Calculated properties

r2SCAN with HSE06 band edges gives the Vac(Y) defect in YBO2Se (space group No. 36) (at the allowed chemical potentials that minimize its formation energy) a formation energy with the Fermi level at midgap of 2.43 eV. HSE predicts that the Vac(U) defect in Ba2CaUO6 (space group No. 12) has a (-2/-4) level relative to the valence band maximum of 2.68 eV, a (-2/-4) level's depth below the conduction band minimum of 1.44 eV, a (-4/-6) level relative to the valence band maximum of 3.00 eV and a (-4/-6) level's depth below the conduction band minimum of 1.11 eV.